When ZrFe2O5 (space group Cmcm) is calculated with PBE+U, the cell volume V is 408.3 Å³ and the number of atoms in the cell is 32.